First-principles data

## (NH₄)(N₃O₄) (P2₁/c, #14)
r2SCAN+rVV10 results
energy above the convex hull: 327 meV per atom
cohesive energy of the solid: 3.63 eV per atom
D_calc: 1.94 g/cm3
lab value: density 1.812 g/cm³ (solid, theoretical maximum density)

## K₂PuF₇ (C2/c, #15)
r2SCAN results
energy above the convex hull: 0.0 meV per atom
cohesive energy of the solid: 4.46 eV per atom
D_calc: 5.08 g/cm3
ΔEf with SOC: -3.379 eV per atom

## Sr₄GdBiO₈ (P2/m, #10)
r2SCAN results
energy above the convex hull: 47 meV per atom
cohesive energy of the solid: 5.27 eV per atom
D_calc: 6.27 g/cm3
ΔEf with SOC: -2.647 eV per atom

## PrH₂I (R3̄m, #166)
r2SCAN+rVV10 results
remark: 4f levels left out
energy above the convex hull: 0.0 meV per atom
D_calc: 5.62 g/cm3
ΔEf with SOC: -1.056 eV per atom